Q: What does DFT (PBEsol) give for triclinic Sr-Ca-Ni compound SrCa₇Ni₄ (space group P1)?
A: The unit cell volume is 341.3 Å³ and the number of atoms in the cell is 12.

Q: What does r2SCAN meta-GGA give for hexagonal La₃CuGeSe₇ (space group P6₃)?
A: The unit cell volume is 624.2 Å³ and the number of formula units Z is 2.

Q: What does PET-MAD-S 1.6 (machine-learned potential) give for orthorhombic V₃SiC (space group Cmcm)?
A: The unit cell volume (20 atoms) is 230.0 Å³ and the volume per atom is 11.50 Å³.

Q: What does HSE06 hybrid DFT give for hexagonal NaICl₂ (space group P6₃/mmc)?
A: The volume of the unit cell (Z = 2) is 264.5 Å³.

Q: What does r2SCAN meta-GGA give for orthorhombic calcium zinc nitride (Ca₂ZnN) (space group Cmcm)?
A: The volume of the unit cell (Z = 4) is 325.6 Å³.

Q: What does r2SCAN+rVV10 give for C15H22AlNO (space group P-1)?
A: The unit cell volume (80 atoms) is 708.0 Å³.

Task: estimate the r2SCAN meta-GGA result for cubic Zr-Ti compound Zr₃Ti (space group Pm3̄m).
Answer: volume of the unit cell 88.08 Å³ and number of formula units Z 1

Task: estimate the r2SCAN meta-GGA result for trigonal Al₃As₂Sb (space group P3m1).
Answer: conventional cell volume (Z = 1) 149.9 Å³

Task: estimate the PET-OMat-S (machine-learned potential) result for trigonal SrTeWO₆ (space group P3).
Answer: unit cell volume 142.2 Å³ and number of atoms in the cell 9

Q: What does r2SCAN meta-GGA give for MnP-type PdSi (space group Pnma)?
A: The volume of the unit cell (Z = 4) is 118.1 Å³.

Task: estimate the MACE-MPA-0 (machine-learned potential) result for wurtzite SnC.
Answer: conventional cell volume (Z = 2) 65.23 Å³ and volume per atom 16.31 Å³

Q: What does DFT (PBE) give for sperrylite (PtAs₂)?
A: The unit cell volume is 224.5 Å³ and the number of formula units Z is 4.

Task: estimate the DFT (PBE) result for NaLiS2 (space group P63/mmc).
Answer: conventional cell volume (8 atoms) 159.1 Å³

Task: estimate the DFT (PBE) result for H4CoO2BrCl (space group Cm).
Answer: volume of the unit cell (Z = 2) 258.2 Å³

Task: estimate the HSEsol result for monoclinic Cs₁₂Hg₁₁CdSb₁₂Se₃₆ (space group Cm).
Answer: volume of the unit cell 4573 Å³, number of atoms in the cell 144 and volume per atom 31.76 Å³

Q: What does BEEF-vdW give for triclinic Na₂AgAuPb₂Se₄ (space group P1̄)?
A: The volume of the conventional unit cell (Z = 1) is 290.3 Å³.

Task: estimate the BEEF-vdW result for tetragonal Ag-In-Au compound AgIn₂Au (space group I4mm).
Answer: conventional cell volume (8 atoms) 192.0 Å³ and volume per atom 24.00 Å³

Task: estimate the PBE+D4 result for cubic Na₆Te₂O₈FCl (space group Fm3̄m).
Answer: unit cell volume (72 atoms) 1256 Å³

Task: estimate the DFT-LDA result for cubic ruthenium germanide (Ru₃Ge) (space group Fm3̄m).
Answer: unit cell volume (16 atoms) 214.6 Å³ and volume per atom 13.41 Å³

Task: estimate the MACE-MPA-0 (machine-learned potential) result for zinc-blende GaP (space group F4̄3m).
Answer: unit-cell volume 167.1 Å³, number of atoms in the cell 8 and volume per atom 20.88 Å³

Task: estimate the SevenNet-l3i5+D3(BJ) (machine-learned potential) result for monoclinic Ba₂SiTeSe₃ (space group P2₁/m).
Answer: unit cell volume (Z = 2) 436.6 Å³ and volume per atom 31.18 Å³

Task: estimate the EAM (force field) result for tetragonal Pt-Au compound PtAu (space group P4/nmm).
Answer: volume of the unit cell 68.20 Å³ and number of formula units Z 2

Q: What does r2SCAN meta-GGA give for Ni4InGe3 (space group Im-3m)?
A: The volume of the conventional unit cell is 212.5 Å³ and the number of formula units Z is 2.

Task: estimate the PET-OMAD-S (machine-learned potential) result for klockmannite CuSe.
Answer: cell volume V (12 atoms) 232.4 Å³

Task: estimate the r2SCAN meta-GGA result for orthorhombic Sc-Zr-Zn compound Sc₃Zr₂Zn₃ (space group Immm).
Answer: unit cell volume (16 atoms) 317.0 Å³ and volume per atom 19.81 Å³

Task: estimate the MACE-MPA-0 (machine-learned potential) result for cubic titanium tantalum oxide (Ti₃TaO) (space group Pm3̄m).
Answer: volume of the unit cell (Z = 1) 72.25 Å³

Task: estimate the r2SCAN meta-GGA result for tetragonal thorium iron phosphide (ThFe₂P₂) (space group P4/nmm).
Answer: volume of the conventional unit cell (10 atoms) 153.4 Å³

Task: estimate the r2SCAN meta-GGA result for MnPd4Sb (space group C2/m).
Answer: conventional cell volume (Z = 2) 190.6 Å³ and volume per atom 15.88 Å³

Q: What does r2SCAN+rVV10 give for Mg4IrAuIn2 (space group P-6m2)?
A: The cell volume V is 158.5 Å³ and the number of formula units Z is 1.

Q: What does HSE06 hybrid DFT give for monoclinic Pt-Ni compound Pt₃Ni₂ (space group C2/m)?
A: The cell volume V is 140.9 Å³ and the number of formula units Z is 2.

Q: What does PET-MAD-S 1.6+D3(BJ) (machine-learned potential) give for monoclinic W₂SnS₅Te (space group Cm) (remark: doubtful: it relaxed to a cell whose proportions differ from the given one's by over 8%)?
A: The cell volume V (Z = 2) is 383.3 Å³.

Q: What does AM05 give for orthorhombic Mg-Rh-Au compound Mg₃Rh₂Au (space group Cmmm)?
A: The unit cell volume (Z = 2) is 183.7 Å³.